Simulation summary

Ag2MnSiSe4 [No. 82]; r2SCANh; theoretical energy band gap: 2.17 eV